DFT results

Crystal; Space group; Functional; Result
monoclinic Rb₃Pu₂HfTe₆; #12; r2SCAN+rVV10; "site-resolved magnetic moment (Pu) 5.22 Bohr magnetons; site-resolved magnetic moment (Hf) 0.13 Bohr magnetons"
monoclinic Ba₂Yb(BO₃)₂Cl; #11; r2SCAN; site-resolved magnetic moment (Yb) 0.93 Bohr magnetons
orthorhombic Fe₂RhCu; #65; r2SCAN; "site-resolved magnetic moment (Fe) 3.15 Bohr magnetons; site-resolved magnetic moment (Rh) 0.79 Bohr magnetons; site-resolved magnetic moment (Cu) 0.08 Bohr magnetons"
trigonal RbNiCoCl₆; #149; r2SCAN+U+rVV10; "site-resolved magnetic moment (Ni) 1.67 Bohr magnetons; site-resolved magnetic moment (Cl) 0.04 Bohr magnetons"
monoclinic C₁₂H₁₂CuN₁₀O₂; #14; r2SCAN+rVV10; site-resolved magnetic moment (Cu) 0.67 Bohr magnetons
La4Ge2As; I-42d; r2SCAN; site-resolved magnetic moment (La) 0.06 Bohr magnetons
triclinic CrSn₂V₃(PO₄)₆; #1; r2SCAN+U; site-resolved magnetic moment (Cr) 2.39 Bohr magnetons
monoclinic Tl₃Sc₂PaS₆; #12; r2SCAN+rVV10; "site-resolved magnetic moment (Sc) 0.03 Bohr magnetons; site-resolved magnetic moment (Pa) 0.86 Bohr magnetons"
MnFeB2; Pmc21; r2SCAN; "site-resolved magnetic moment (Mn) 2.45 Bohr magnetons; site-resolved magnetic moment (Fe) 2.05 Bohr magnetons"
tetragonal RhPt₁₂Cu₃; #123; r2SCAN; site-resolved magnetic moment (Rh) 1.00 Bohr magnetons
orthorhombic CrVO₂Br₂; #25; r2SCAN+U+rVV10; "site-resolved magnetic moment (Cr) 2.47 Bohr magnetons; site-resolved magnetic moment (V) 1.54 Bohr magnetons"
rhombohedral K₃Tl₃CoO₈; #166; r2SCAN; site-resolved magnetic moment (Co) 0.92 Bohr magnetons
monoclinic Cs₃AmF₇; #8; r2SCAN; site-resolved magnetic moment (Am) 4.50 Bohr magnetons
triclinic C₁₀H₉CuN₃O₆PV; #2; r2SCAN+rVV10; site-resolved magnetic moment (Cu) 0.67 Bohr magnetons
hexagonal Ce₃BeCrS₇; #173; r2SCAN; site-resolved magnetic moment (Ce) 0.97 Bohr magnetons
AgCo5S8; F-43m; r2SCAN; site-resolved magnetic moment (Ag) -0.03 Bohr magnetons
MnAm6Si2S14; P3; r2SCAN; site-resolved magnetic moment (Mn) 3.76 Bohr magnetons
K4NaPa3Se8; R-3m; r2SCAN+rVV10; site-resolved magnetic moment (Pa) 1.13 Bohr magnetons
Yb2(CN2)3; R-3c; r2SCAN; site-resolved magnetic moment (Yb) 0.85 Bohr magnetons
tetragonal Cr₃CoIr₁₂; #123; r2SCAN; site-resolved magnetic moment (Co) -1.92 Bohr magnetons
NiCr3(SO4)6; R3; r2SCAN; site-resolved magnetic moment (Ni) -1.79 Bohr magnetons
Na2MnOsO6; I4/m; r2SCAN+U; "site-resolved magnetic moment (Mn) 3.29 Bohr magnetons; site-resolved magnetic moment (Os) -0.20 Bohr magnetons"
K2Co(SeO4)2·6H2O; P21/c; r2SCAN+U; site-resolved magnetic moment (Co) 2.63 Bohr magnetons
trigonal MnUCl₆; #163; r2SCAN+U+rVV10; "site-resolved magnetic moment (Mn) 4.49 Bohr magnetons; site-resolved magnetic moment (U) 1.90 Bohr magnetons"